PBEsol run on CsZnInBr2Cl4 (C2) finished: conventional cell volume = 585.2 Å³, number of atoms in the cell = 18, volume per atom = 32.51 Å³
r2SCAN run on InAlAsP (Cm) finished: unit cell volume = 580.2 Å³, number of formula units Z = 6
GFN1-xTB (tight binding) run on Ga3AlNAs3 (P3m1) finished: volume of the unit cell (Z = 1) = 165.2 Å³
r2SCAN run on LiZn2Al (P-3m1) finished: unit cell volume = 59.52 Å³, number of formula units Z = 1
GFN1-xTB (tight binding) run on Al4P3As (Cm) finished: cell volume V = 342.9 Å³, number of formula units Z = 2
r²SCAN+rVV10 run on Li6CdPb (R-3m) finished: unit cell volume (hexagonal axes) = 436.8 Å³, number of atoms in the cell = 24
MACE-MPA-0 (machine-learned potential) run on MnCuP (P-62m) finished: unit cell volume (9 atoms) = 113.1 Å³
PBEsol+D3(BJ) run on Ga2TeSe4 (I4/m) finished: unit-cell volume (14 atoms) = 334.0 Å³, volume per atom = 23.86 Å³
PET-OMat-S (machine-learned potential) run on TiV5 (Cmmm) finished: volume of the conventional unit cell (Z = 2) = 168.5 Å³
PET-OMat-S (machine-learned potential) run on La6P4TeSe (C2/m) finished: volume of the conventional unit cell = 690.4 Å³, number of atoms in the cell = 24, volume per atom = 28.77 Å³
HSE06 run on Hf2V3Mn (R-3m) finished: conventional cell volume (hexagonal axes, 18 atoms) = 277.6 Å³
r2SCAN run on In3Al2N5 (I-4m2) finished: conventional cell volume = 266.4 Å³, number of atoms in the cell = 20, volume per atom = 13.32 Å³
r2SCAN run on CuSn4 (Ccce) finished: volume of the conventional unit cell (Z = 4) = 479.4 Å³, volume per atom = 23.97 Å³
rev-vdW-DF2 run on CuC4P3 (Ima2) finished: conventional cell volume = 568.6 Å³, number of formula units Z = 4, volume per atom = 17.77 Å³
non-SCC DFTB (tight binding) run on SiO2 (Fd-3m) finished: unit cell volume (24 atoms) = 389.2 Å³
PET-OMat-S (machine-learned potential) run on Mg5Ag6Pb (C2/m) finished: volume of the conventional unit cell = 467.6 Å³, number of atoms in the cell = 24
PET-OMat-S (machine-learned potential) run on B3P2Sb (Imm2) finished: unit cell volume (Z = 2) = 163.7 Å³, volume per atom = 13.64 Å³
r²SCAN+U run on Na2NpBr6 (P4_2/mnm) finished: cell volume = 606.1 Å³, number of atoms in the cell = 18
PBE run on CuPt-ordered GaAlAs2 finished: unit-cell volume (hexagonal axes, 12 atoms) = 283.7 Å³, volume per atom = 23.64 Å³
PET-OMat-S (machine-learned potential) run on CdMg3O4 (R-3m) finished: unit cell volume (hexagonal axes) = 255.3 Å³, number of atoms in the cell = 24, volume per atom = 10.64 Å³
optB88-vdW run on NaLiZnGeSe4 (Pc) finished: volume of the conventional unit cell (16 atoms) = 416.0 Å³, volume per atom = 26.00 Å³
LDA run on Hf2B (R-3m) finished: unit cell volume (hexagonal axes) = 276.8 Å³, number of atoms in the cell = 18
mBEEF run on BeCuGaTe3 (Cm) finished: volume of the conventional unit cell = 305.6 Å³, number of formula units Z = 2
PET-OMat-S (machine-learned potential) run on ZrBi2 (Pnma) finished: unit cell volume = 327.0 Å³, number of atoms in the cell = 12
MACE-MPA-0 (machine-learned potential) run on BaAgI3 (C2/m) finished: volume of the conventional unit cell = 857.2 Å³, number of formula units Z = 4
r2SCAN run on Zr2TiAu (P4/mmm) finished: cell volume V (Z = 1) = 80.15 Å³
r²SCAN-L run on SrCaNi8Sn4 (I422) finished: conventional cell volume = 471.6 Å³, number of formula units Z = 2
r2SCAN run on Hf2ZrIr3 (Cmmm) finished: unit cell volume (12 atoms) = 210.7 Å³, volume per atom = 17.56 Å³
r2SCAN run on ThAu2In (Fm-3m) finished: unit-cell volume (16 atoms) = 364.8 Å³
EAM (force field) run on Ta3Au (Fm-3m) finished: unit cell volume (Z = 4) = 298.4 Å³
MEAM (force field) run on V3Ni2 (I4/mmm) finished: conventional cell volume (Z = 2) = 126.2 Å³, volume per atom = 12.62 Å³
PBE run on SnGeO4 (I4_1md) finished: volume of the conventional unit cell = 267.6 Å³, number of formula units Z = 4